DFT results

NiMnAl₂O₆ in R-3, No. 148
functional: r²SCAN+U
remark: the magnetic order is undecided
net magnetic moment μ: 0.00 μB per atom